First-principles data

With r2SCAN + spin-orbit coupling, we obtain for Ra2NBr [R-3m] a valence-band spin-splitting energy of 0.00 meV, a k-linear spin-splitting coefficient of the valence band of 0.00 eV Å, a spin-splitting energy ΔE (CB) of 0.00 meV and a CB spin-splitting coefficient α of 0.00 eV Å. Calculations on C₂₄H₃₀Cl₂N₆Pd [P1̄, No. 2] with r2SCAN + spin-orbit coupling yield a valence-band spin-splitting energy of 0.00 meV, a k-linear spin-splitting coefficient of the valence band of 0.00 eV Å, a spin-splitting energy ΔE (CB) of 0.00 meV and a CB spin-splitting coefficient α of 0.00 eV Å. Calculations on Pb₂(SO₄)F₂ [C2/c, No. 15] with r2SCAN + spin-orbit coupling yield a valence-band spin-splitting energy of 0.00 meV, a k-linear spin-splitting coefficient of the valence band of 0.00 eV Å, a spin-splitting energy ΔE (CB) of 0.00 meV and a CB spin-splitting coefficient α of 0.00 eV Å. Calculations on C12H16Cl4N2O6Pt [P-1] with r2SCAN + spin-orbit coupling yield a valence-band spin-splitting energy of 0.00 meV, a k-linear spin-splitting coefficient of the valence band of 0.00 eV Å, a spin-splitting energy ΔE (CB) of 0.00 meV and a CB spin-splitting coefficient α of 0.00 eV Å. Calculations on C₆H₆BBrO₂ [P1̄, No. 2] with r2SCAN + spin-orbit coupling yield a valence-band spin-splitting energy of 0.00 meV, a k-linear spin-splitting coefficient of the valence band of 0.00 eV Å, a spin-splitting energy ΔE (CB) of 0.00 meV and a CB spin-splitting coefficient α of 0.00 eV Å. Calculations on Fr₂AuBr [R3̄m, No. 166] with r2SCAN + spin-orbit coupling yield a valence-band spin-splitting energy of 0.00 meV, a k-linear spin-splitting coefficient of the valence band of 0.00 eV Å, a spin-splitting energy ΔE (CB) of 0.00 meV and a CB spin-splitting coefficient α of 0.00 eV Å. With r2SCAN + spin-orbit coupling, we obtain for Ba₃Sr₄Sn₄ [Immm, No. 71] a valence-band spin-splitting energy of 0.00 meV, a k-linear spin-splitting coefficient of the valence band of 0.00 eV Å, a spin-splitting energy ΔE (CB) of 0.00 meV and a CB spin-splitting coefficient α of 0.00 eV Å. Calculations on K3La(BO3)2 [Pnnm] with r2SCAN + spin-orbit coupling yield a valence-band spin-splitting energy of 0.00 meV, a k-linear spin-splitting coefficient of the valence band of 0.00 eV Å, a spin-splitting energy ΔE (CB) of 0.00 meV and a CB spin-splitting coefficient α of 0.00 eV Å. Calculations on NaYW₂O₈ [I4̄, No. 82] with r2SCAN + spin-orbit coupling yield a valence-band spin-splitting energy of 0.00 meV and a spin-splitting energy ΔE (CB) of 0.00 meV. With r2SCAN + spin-orbit coupling, we obtain for La2ZnSnSe5 [Cmc21] a valence-band spin-splitting energy of 6 meV and a spin-splitting energy ΔE (CB) of 0.00 meV. With r2SCAN + spin-orbit coupling, we obtain for C15H12BrNO [P21] a valence-band spin-splitting energy of 0.00 meV and a spin-splitting energy ΔE (CB) of 0.00 meV. Calculations on HgThV₂O₈ [I4̄m2, No. 119] with r2SCAN + spin-orbit coupling yield a valence-band spin-splitting energy of 50 meV and a spin-splitting energy ΔE (CB) of 0.00 meV.